Simulation summary

We ran r2SCAN+U on quadruple perovskite Co4Cu3YO12 and found that its vibrational free energy F_vib at T = 50 K is 79 meV atom⁻¹, its vibrational free energy F_vib at T = 100 K is 78 meV atom⁻¹, its vibrational free energy F_vib at T = 200 K is 73 meV atom⁻¹, its vibrational free energy F_vib at T = 298 K is 61 meV atom⁻¹, its vibrational free energy F_vib at T = 600 K is -9 meV atom⁻¹ and its vibrational free energy F_vib at T = 1000 K is -155 meV atom⁻¹. When hafnium zirconium phosphide (HfZrP2) (space group P-3m1) is calculated with r2SCAN, the first-neighbor distance r(Hf–P) is 2.57 Å and the first-neighbor distance r(Zr–P) is 2.58 Å. When cubic NiO (100) covered by monoclinic CaGa4O7 (100) is calculated with r2SCAN+rVV10 with HSE06 band edges, the E_v(film) - E_v(substrate) is -0.75 eV and the E_c(film) - E_c(substrate) is -0.89 eV. We ran r2SCAN on intermetallic ScNbRh2 (space group P4/mmm) and found that its first-neighbor distance r(Sc–Rh) is 2.76 Å and its first-neighbor distance r(Nb–Rh) is 2.78 Å. When yttrium gold silicide (YAu2Si2) (space group I4/mmm) is calculated with r2SCAN, the plasma frequency along the a axis is 5.0 eV and the ħω_p,c is 5.0 eV. We ran PBEsol on Ga2Al6N4SbAs3 (space group Cm) and found that its density is 4.448 g cm⁻³, its mean nearest-neighbour (NN) spacing is 2.082 Å, its lattice parameter a is 12.49 Å, its cell parameter along the b axis is 7.638 Å, its lattice constant c is 6.341 Å and its β angle of the conventional unit cell is 119.7 degrees. When lutetium yttrium oxide (Lu5YO9) (space group P31m) is calculated with OFR2, the CBM effective mass is 0.42 m_0. When V_S in terbium sulfide (Tb2S3) (space group Pnma) (site 4c at 0.27 0.25 0.2, in the growth that favours it most) is calculated with r2SCAN with HSE06 band edges (remark: further charges may be stable; Its formation energy is below zero at every Fermi level, so either the crystal takes up this defect in bulk, or a competing phase that would limit it isn't listed), the formation energy with the Fermi level at midgap is -1.33 eV.